Simulation summary

Crystal & Symmetry & Case & Method & Remark & Result \\
\hline
filled skutterudite Co4SnSb12 & - & - & DFT-r2SCAN & - & formation enthalpy -0.05 eV atom⁻¹ \\
orthorhombic Lu2SeO5 & Aem2 & - & HSE06+D3(BJ) & - & calculated smallest direct gap 4.702 eV \\
tetragonal AgIn5Se4S4 & P-42m & - & DFT-r2SCAN & - & powder d_eff 26.6 pm/V; maximum SHG coefficient d for parallel pump and harmonic polarizations 36.3 pm/V; Miller's rule coefficient Δ 0.153 pm/V \\
tetragonal Ti3Pt4Sb4 & I-42m & - & DFT-r2SCAN & - & magnetic moment per atom 0.00 μ_B/atom \\
Nb3NiRu2 & Cmmm & - & DFT-r2SCAN & - & CIELAB lightness L* 80; CIELAB a* 1; b* value 0.00; C* 1 \\
trigonal CaMgZn2Al2 & P-3m1 & neutral Zn vacancy defect, 36-atom host supercell & DFT-r2SCAN & - & DOS within ~0.4 eV of EF 0.363 states/eV per atom \\
Cs4KCr3Cl12 & I4/mmm & - & r2SCAN+U+rVV10 & - & magnetisation μ0M 0.23 T \\
monoclinic Ca2LaFe2GaO8 & Pm & - & r2SCAN+U shifted to the HSE06 gap & - & long-wavelength index of refraction 2.03; high-frequency dielectric constant 4.14; n at 589 nm 2.09; birefringence in the long-wavelength limit 0.044; double refraction for 589 nm light 0.052; V-number 24 \\
trigonal TlNiInF6 & P312 & - & DFT-HSE06 & doubtful: it includes the strain energy of another functional's geometry & formation enthalpy -2.43 eV atom⁻¹ \\
tetragonal Sr3CaCu2 & P4/mmm & - & SevenNet-0 (machine-learned potential) & - & softest optical mode frequency at q = 0 (negative if unstable) 31.90 cm⁻¹ \\
rhombohedral Mg3InGaO6 & R3m & - & r2SCAN+D3(BJ)-ATM & - & softest optical mode frequency at q = 0 (negative if unstable) 63.95 cm⁻¹; average ε∞ 3.320; directionally averaged long-wavelength refractive index 1.822; ne − no -0.053 \\
crystalline Ti3HfC4 on amorphous ZrO2 & - & - & r2SCAN with HSE06 band edges & a learned potential made the glass; doubtful & barrier height ΦBp 3.301 eV \\